Simulation summary

Mn₂Sc₂S₅ (P-4m2) by r2SCAN+rVV10 => net magnetic moment per formula unit 0.00 μB
HgZnBe₂Te₄ (I-4) by r2SCAN+rVV10 => magnetic moment per formula unit 0.00 μB
ScFeO₃ (Amm2) by LAK (remark: not the ground state) => total spin moment 5.0 μB/formula unit
HfTi₃O₅ (Imm2) by r2SCAN+U (remark: the magnetic order is undecided) => magnetic moment per formula unit 0.59 μB
Sr₄N₂IF (R-3m) by r²SCAN => magnetic moment 0.00 μB/formula unit
LuMn₂AlAs (I4mm) by GGA-PBEsol (remark: another spin order may be lower) => total magnetic moment 3.82 μB/formula unit
PuB₁₂ (Fm-3m) by HSE (remark: other calculations of this phase find no net moment) => magnetic moment 4.65 μB/formula unit
Pd6Se (P4/mmm) by r²SCAN => total spin moment 0.00 μB per formula unit
MgBe₂Se₃ (Cc) by HSE => net moment per formula unit 0.00 μB
LuBiO2 (R-3m) by r²SCAN => magnetic moment per formula unit 0.00 μB
Rh3Ni2Al2P (Pbam) by GGA-PBE => total magnetic moment 0.00 μB per formula unit
YZnAsO (P4/nmm) by r2SCAN+rVV10 => net magnetic moment 0.00 μB/formula unit